Calculated properties

r2SCAN+rVV10 gives K₃GaSe₃ (P2₁/c, no. 14) a computed E_g^dir of 2.88 eV.

r2SCAN + SOC predicts that Co₈Ni₃ (C2/m, no. 12) has a magnetocrystalline anisotropy constant of 0.40 MJ/m³, a magnetic hardness parameter √(K/(μ₀M_s²)) of 0.43, an upper bound on (BH)_max of 510 kJ/m³ and a μ₀M_spin of 1.66 T.

r2SCAN predicts that Nd₄N₂Se₃ (C2/c, no. 15) has an effective mass m_n* for electrons 24° away from [101̄] of 0.57 mₑ, an effective mass m_n* for electrons 13° away from [101] of 0.73 mₑ and a b-axis electron effective mass of 3.0 mₑ.

PBEsol predicts that Ge₇Sb (R3m, no. 160) has a volume per atom of 20.1 Å³/atom.

r2SCAN gives CePu₄Co₃ (P4/mbm, no. 127) a DOS at E_F with SOC of 1.22 per eV per atom.

PBEsol gives Pd9AlSn2 (P-3m1) a volume per atom of 15.2 Å³/atom.

r2SCAN predicts that CeNbO₄I (C2/m, no. 12) has a per-atom electron population of the occupied O(2p) states of 4.7, a centroid of the occupied O 2p PDOS (E_F = 0) of -3.89 eV, a per-atom electron population of the occupied I(5p) states of 5.1 and a centroid of the occupied I 5p PDOS (E_F = 0) of -2.11 eV.

r2SCAN+rVV10 gives IrCdBi (F4̄3m, no. 216) a D_calc of 12.68 g/cc, an energy relative to competing phases of 154 meV per atom, a cohesive energy (E_coh) of 3.74 eV/atom and a DOS at the Fermi level of 0.53 per eV per atom.

r2SCAN with HSE06 band edges gives Si on V's site in Ba2VN3 (Cmce) (in the growth that favours it most) (remark: further charges may be stable) an E_f(q = -1, E_F = E_VBM) of 1.54 eV.

r2SCAN predicts that BaSr₂WN₄ (Pbca, no. 61) has an E_above_hull of 0.0 meV per atom, a cohesive energy (E_coh) of 5.29 eV/atom, a D_calc of 5.95 g/cc and a formation enthalpy with spin-orbit coupling of -1.192 eV/atom.

r2SCAN predicts that Na₄Ag (I4₁/a, no. 88) has a perceptual lightness L* of 94, a CIE 1976 a* coordinate of 0.00, a b* value of 6 and a C* (CIELAB color) of 6.

r2SCAN+rVV10 gives cubic Cu₃TaSe₄(100)/cubic Si(100) a shortest distance across the interface of 2.42 Å.

PBEsol predicts that Ag₃Al (P6̄m2, no. 187) has a Debye temperature Θ_D from the average sound velocity of 277.8 K.

r2SCAN gives NbCoAu (Cmcm, no. 63) a volume per atom of 15.4 Å³/atom.

r2SCAN gives Sb_Ta (site 4 of 4) in a sheet of Ta₄WSe₁₀ (sublattice concentration 1/8) an electronic density of states near the Fermi level (within about 0.4 eV) of 0.381 states/eV per atom.

HSE06 + SOC gives conduction electrons in Rb₂Se₃ (Cmc2₁, no. 36) a (PF/τ)_max (300 K) of 6.5 ×10¹⁰ W/(m K² s), a (PF/τ)_max (600 K) of 17 ×10¹⁰ W/(m K² s) and a (PF/τ)_max (900 K) of 27 ×10¹⁰ W/(m K² s).

r2SCAN+rVV10 shifted to the HSE06 gap predicts that Na8As2Se (C2/m) has a computed absorption threshold measured from the band-gap energy of 0.29 eV, a lowest photon energy with direct absorption coefficient α_dir ≥ 10 μm⁻¹ of 2.30 eV, a direct optical absorption coefficient α at λ = 589 nm of 8.2 per μm and an ideal solar cell efficiency for a 0.5 μm thick absorber with direct absorption only of 22.4 %.

r2SCAN gives BaMgSn3 (I-4m2) an absorption cross section per particle volume (C_abs/V) for a small sphere immersed in water, 400 to 700 nm of 12 μm²/μm³ and an absorption cross section per particle volume (C_abs/V) for a small sphere immersed in water, 700 to 1350 nm of 4.1 μm²/μm³.

r2SCAN+rVV10 gives ZnBeTe₂ (Pmn2₁, no. 31) (T/K = 600) a κ_L of 7.9 W/m·K, a lattice contribution to thermal conductivity in the isotopically pure limit of 8.1 W/m·K, a lattice thermal conductivity at a grain size of 100 nm of 4.0 W/m·K, a lattice contribution to the thermal diffusivity of 5.0 mm²/s, an isochoric heat capacity Cv of 1.60 MJ/(m³ K) and a heat-capacity-weighted mean anharmonic linewidth relative to frequency (%) of 1.9.

r2SCAN shifted to the HSE06 gap predicts that InRhTeO₆ (P3̄1c, no. 163) has a computed absorption threshold measured from the band-gap energy of 0.78 eV, a lowest photon energy with direct absorption coefficient α_dir ≥ 10 μm⁻¹ of 3.77 eV, a direct optical absorption coefficient α at λ = 589 nm of 0.00 per μm and an ideal solar cell efficiency for a 0.5 μm thick absorber with direct absorption only of 4.1 %.

r2SCAN gives Cu₅Ge (R32, no. 155) an imaginary part of the interband dielectric function at 3 eV of 8.2 and an imaginary part of the interband dielectric function at 5 eV of 7.3.

r2SCAN gives CuAgAu₄ (C2/m, no. 12) an elastic tensor component C44 of 41.0 GPa, an elastic tensor component C55 of 23.9 GPa, an elastic tensor component C66 of 37.1 GPa, an elastic tensor component C15 of 6.8 GPa, an elastic tensor component C25 of 7.3 GPa and an elastic tensor component C35 of -13.9 GPa.

r2SCAN gives Pd₂AgBi (Fm3̄m, no. 225) a superconducting energy gap of 0.13 meV, a λ_L of 42 nm, a coherence length of 860 nm, a phonon-enhanced Sommerfeld coefficient of 5.2 mJ/(K² mol of formula units), a density of states at the Fermi level for both spins of 0.34 per eV per atom and an ω_p of 5.9 eV.

r2SCAN+rVV10 gives tetragonal CrO₂(101)/fcc Cu(111) an ideal work of separation of 1.94 J/m^2, a shortest distance across the interface of 1.95 Å and a contact potential difference Φ(film) − Φ(substrate) of 0.971 eV.

r2SCAN predicts that monoclinic ReO₂ (P2₁/c, no. 14) has a net spin moment of 0.00 Bohr magnetons per atom.

r2SCAN gives Hf₃ZnGa₃ (C2/m, no. 12) an average Bader charge of Hf of 1.36 e, an average Bader charge of Zn of -0.61 e and an average Bader charge of Ga of -1.16 e.

r2SCAN+rVV10 with HSE06 band edges gives P63/mmc MoTe2(0001) on R-3m CdCN2(11-20) a valence band discontinuity ΔE_v (positive if higher in the film) of 0.06 eV and a conduction band discontinuity ΔE_c (positive if higher in the film) of -2.33 eV.

LDA gives CrZnSn₂O₆ (R3, no. 146) a net spin moment of 0.33 Bohr magnetons per atom.

r2SCAN predicts that C14H12ClNO2S (P-1) has a r2SCAN band gap before spin-orbit correction of 3.19 eV.

rVV10 predicts that InCl₂Br (C2/m, no. 12) has a frequency of the lowest Γ-point optical mode (negative values denote imaginary frequencies) of 52.67 cm-1.

r2SCAN predicts that Pt6AgAu (P4/mmm) has a lattice constant a of 3.986 Å, a unit-cell parameter c of 7.924 Å, a D_calc of 19.45 g/cc, an average nearest-neighbour interatomic distance of 2.806 Å, a d_min(Pt–first shell) of 2.802 Å and a d_max from Pt to its first coordination shell of 2.819 Å.

r2SCAN gives Ba₂Zr₇O₁₆ (R3̄, no. 148) (T/K = 300) an a-axis phonon thermal conductivity κ_ph of 4.5 W/m·K, a b-direction phonon thermal conductivity k_ph of 4.5 W/m·K and a κ_L along c of 5.9 W/m·K.